Simulation summary

[PBEsol+DMFT] RhVAs, thin film exposing the (100) face, ≈12-Å-thick layer: electronic heat capacity coefficient γ = 9.231 mJ/(mol K²)
[PBEsol+DMFT] bilayer strontium ruthenate (Sr3Ru2O7) in I4/mmm, no. 139, biaxially strained by +2% in the (110) plane, cell otherwise fixed: electronic heat capacity coefficient γ = 63.64 mJ/(mol K²) [lab value: unstrained Sr3Ru2O7 (Ccce): Sommerfeld coefficient = 220 mJ/(mol K²) (zero field, specific heat)]
[PBEsol+DMFT] MnP-type vanadium monosulfide (VS): electronic heat capacity coefficient γ = 7.052 mJ/(mol K²)
[PBEsol+DMFT] Pt3Co8 in C2/m, no. 12: electronic heat capacity coefficient γ = 204.1 mJ/(mol K²)